Crystal, Symmetry, Functional, Remark, Result
Ti2Ni2PdPtAl2, "P-4m2, #115", DFT-r2SCAN, -, unscreened free-electron (Drude) plasma energy 4.04 eV; energy of the lowest plasmon mode 15.77 eV; solar absorptance α_s (opaque) 47 %; daylight transmittance of a 10 nm film 26 %; bandwidth of hyperbolic dispersion 0.00 eV; average interband contribution to Im(ε) in the 800–2500 nm range 28
Mn4Pd3Pt, "P4/mmm, #123", DFT-PBEsol, not the ground state, DOS near E_F (about ±0.2 eV) 0.450 states/eV per atom; maximum site-projected spin moment 3.955 μ_B
Ca2Zn4Ga3Al, "P-4m2, #115", DFT-r2SCAN, "metallic, and in good metals electrons carry most of the heat", B/G 1.81; longitudinal wave speed c_L 4.74 km/s; transverse wave speed c_T 2.67 km/s; Debye-averaged speed of sound 2.97 km/s; Debye characteristic temperature 333 K; κ_min 0.79 W/mK
NaSc(SeO3)2, "Pnma, #62", DFT-r2SCAN, -, mean Na Bader volume 9.8 Å^3; mean Sc Bader volume 8.4 Å^3; mean Se Bader volume 15.5 Å^3; mean O Bader volume 15.6 Å^3